Ru2Hf3Mg (space group P4/mmm, #123) by r²SCAN -> D(EF) 0.24 per eV per atom
PbTl4I6 (space group Pbam, #55) by r2SCAN and r2SCAN+rVV10 -> largest ωLO among the polar modes 113 cm-1
ψ-In2Au3 by r²SCAN -> relative change in cell parameter a (%) for a relative volume change of 1% 0.29, axial strain εc (%) at a volume strain of 1% 0.41
CaAlAsO4 (space group Ccc2) by HSE06 -> computed energy gap 4.61 eV
SnSr4Te5 (space group I4/mmm, #139), electrons as charge carriers by r2SCAN + spin-orbit coupling (remark: The undoped crystal's own electrons and holes change the coefficient by 10 μV/K or more up to 10¹⁸ per cm³ at 900 K, and the second set's often at heavier doping and lower temperature too. Those values hang on the gap, and on giving electrons and holes the same relaxation time. r2SCAN usually makes a gap too narrow. HSE06 gives these bands a gap of 1.07 eV) -> max. power factor/τ (Seebeck magnitude ≥ 100 μV/K, T = 300 K) 6.7 ×10¹⁰ W/(m K² s), max. power factor/τ (Seebeck magnitude ≥ 100 μV/K, T = 600 K) 41 ×10¹⁰ W/(m K² s)
LaPdAgZn (space group R3m) by r²SCAN -> magnitude of CQ(Pd) 158 MHz, position of the highest-frequency peak in the palladium NQR spectrum 47.5 MHz, Vzz at the Ag nucleus 9.98 ×10²¹ V/m², Ag quadrupolar asymmetry parameter ηQ 0.00, Vzz at the Zn nucleus 7.57 ×10²¹ V/m², Zn quadrupolar asymmetry parameter ηQ 0.00
In2PSb, (110) surface slab, about 9 Å thick, with As for the outermost P by PBEsol+D3 -> computed lowest direct band-gap energy E_dir 1.045 eV
TlSe-type InTlTe2 by LDA (remark: doubtful: the gap is so narrow that the bands may be crossed or inverted) -> computed energy gap 0.10 eV; vs experiment: band gap = 0.86 eV (indirect)
beta-Si3N4 (space group P63/m), Pd on Si's site by r2SCAN with HSE06 band edges -> zero-phonon line for hole capture in charge state -2 2.93 eV, lattice reorganization energy λ (h⁺ capture, initial q = -2) 0.81 eV, average phonon energy ⟨ħω⟩ for hole trapping at a defect of charge -2 72 meV, classical barrier for nonradiative hole capture in charge state -2 1.39 eV, PL band maximum ħω_max for radiative capture of a VBM hole in charge state -2 2.12 eV, emission linewidth at 300 K for hole capture by the -2 charge state 0.61 eV
Au6Zr2Hf (space group C2/m, #12) by r²SCAN -> ρλ product along the least favorable axis 26.7 ×10⁻¹⁶ Ω m²
(100)-oriented Al8Ni5Na5O24 surface (space group Amm2, #38) by r²SCAN -> E_vac − EF 3.29 eV
AlCu2PdSc4 (space group R-3m, #166) by r²SCAN -> E_f -0.48 eV atom⁻¹
Ba2SrCaAg (space group P4/mmm) by r²SCAN -> unit-cell edge length a 6.530 angstrom, lattice constant c 6.065 angstrom, volumetric mass density 3.276 g/cc, mean nearest-neighbour (NN) spacing 3.410 angstrom
SrY2F8 (space group C2/m), neutral Y vacancy, Y-rich by r²SCAN -> formation energy E_f 20.15 eV
V3BrCl7 (space group Cm, #8) by r2SCAN+U+rVV10 -> Curie–Weiss θ 127 K
cubic PtSn2(110)/trigonal Si3N4(10-10) by r2SCAN+rVV10 with HSE06 band edges (remark: this method failed a lab check: a barrier's change between two metals on one substrate) -> Schottky barrier Φn 4.45 eV, Schottky barrier Φp 1.69 eV